According to BEEF-vdW, Bi₃O₄Cl (#123) has a volume of the unit cell of 147.2 Å³ and a number of formula units Z of 1.
At the r²SCAN level, SiBO₂N (#46) shows a volume of the unit cell (20 atoms) of 281.8 Å³.
At the r²SCAN level, Pd₂GaAl₄ (#166) shows a volume of the unit cell (hexagonal axes, Z = 3) of 368.6 Å³.
According to r2SCAN+rVV10, Cd12Zn3NiTe16 (Fmm2) has a volume of the unit cell of 4179 Å³ and a number of atoms in the cell of 128.
At the PET-OMAD-S+D3(BJ) (machine-learned potential) level, Be₄SiC₃N₈ (#5) shows a volume of the unit cell (Z = 2) of 210.3 Å³.
According to r2SCAN+rVV10, Ta5WSe3 (Pmmn) has a volume of the unit cell of 337.0 Å³ and a number of formula units Z of 2.
According to HSE, Na₃As (#176) has a volume of the unit cell (8 atoms) of 243.0 Å³.
At the PBEsol+D3 level, cubic CsPbCl₃ shows a volume of the unit cell (Z = 1) of 173.9 Å³.
At the r²SCAN level, Sr₃PaO₆ (#14) shows a volume of the unit cell of 331.4 Å³ and a number of atoms in the cell of 20.
According to GGA-PBE, HoCoGa5 (P4/mmm) has a volume of the unit cell of 121.1 Å³ and a number of atoms in the cell of 7.
According to vdW-DF-cx, PtGeSi (#44) has a volume of the unit cell (Z = 2) of 97.15 Å³.
According to r²SCAN, Ca2TmPaO6 (R3) has a volume of the unit cell (hexagonal axes) of 437.4 Å³ and a number of formula units Z of 3.
According to optB88-vdW, HfSn₂S₃Se₃ (#8) has a volume of the unit cell of 456.7 Å³ and a number of atoms in the cell of 18.
At the AM05 level, HfPt₂Ni (#123) shows a volume of the unit cell of 58.62 Å³ and a number of formula units Z of 1.
At the r²SCAN level, Pr3Lu3CrSbTe (P-6) shows a volume of the unit cell (9 atoms) of 261.5 Å³.
At the GGA-PBE level, Li2RhIn (F-43m) shows a volume of the unit cell (16 atoms) of 252.9 Å³.
At the GGA-PBE level, GeSi₂N₄ (#6) shows a volume of the unit cell of 159.5 Å³ and a number of atoms in the cell of 14.
According to r²SCAN, CdGeSe₂ (#62) has a volume of the unit cell (Z = 4) of 430.4 Å³.
At the r²SCAN level, SbF₃ (#40) shows a volume of the unit cell (16 atoms) of 263.2 Å³.
According to GGA-PBEsol, BiTaSe4 (Cmmm) has a volume of the unit cell (Z = 2) of 329.9 Å³.
According to SevenNet-0 (machine-learned potential), CuPF₄ (#166) has a volume of the unit cell (hexagonal axes, 18 atoms) of 213.9 Å³ and a volume per atom of 11.88 Å³.
At the rMS-RPBEl level, Li₃As (#225) shows a volume of the unit cell of 235.5 Å³ and a number of formula units Z of 4.
At the GGA-PBEsol level, Ta₂NbRe (#225) shows a volume of the unit cell of 265.2 Å³ and a number of atoms in the cell of 16.
According to r2SCAN+rVV10, VSn₃S₄Te₄ (#156) has a volume of the unit cell of 315.8 Å³, a number of formula units Z of 1 and a volume per atom of 26.31 Å³.
At the r²SCAN level, Hf₄GaC₃ (#194) shows a volume of the unit cell (16 atoms) of 229.0 Å³.
At the r2SCAN+U+rVV10 level, Rb₂CrCl₄ (#139) shows a volume of the unit cell of 394.7 Å³ and a number of atoms in the cell of 14.
According to r2SCAN-L, AgCuAl6 (Fm-3m) has a volume of the unit cell of 499.0 Å³ and a number of formula units Z of 4.
At the GGA-PBE level, CsLi₂Pt₃ (#191) shows a volume of the unit cell of 115.1 Å³, a number of formula units Z of 1 and a volume per atom of 19.18 Å³.
According to r²SCAN, CdHfMoO₆ (#149) has a volume of the unit cell of 114.8 Å³, a number of atoms in the cell of 9 and a volume per atom of 12.76 Å³.
At the GGA-PBEsol level, Ti2Ta2NbVC6 (Amm2) shows a volume of the unit cell of 247.9 Å³, a number of atoms in the cell of 24 and a volume per atom of 10.33 Å³.
At the r2SCAN+rVV10 level, Al4GeSiTe2 (P3m1) shows a volume of the unit cell of 209.1 Å³, a number of formula units Z of 1 and a volume per atom of 26.14 Å³.
At the r2SCAN+rVV10 level, MnPd (#123) shows a volume of the unit cell of 29.33 Å³ and a number of formula units Z of 1.